DFT results

* WSe2 in P63/mmc, interstitial C: r2SCAN+rVV10, against HSE06's band edges (remark: relaxed again to a volume 9% larger than its try's) defect's acceptor level, above the valence-band top 0.74 eV, defect's deepest level, from the nearer band edge 0.74 eV
* beta-gallium sesquiselenide, Zn atom occupying a Ga lattice site: r2SCAN, against HSE06's band edges defect's acceptor level, above the valence-band top 0.56 eV, defect's deepest level, from the nearer band edge 0.56 eV, peak of the defect's emission 1.32 eV, defect's classical barrier to capture 1.88 eV
* Ag$_{2}$Ga$_{2}$Te$_{3}$S in C2, monoclinic, Sn atom occupying a Te lattice site: r2SCAN+rVV10, against HSE06's band edges defect's acceptor level, above the valence-band top 0.95 eV, defect's deepest level, from the nearer band edge 0.49 eV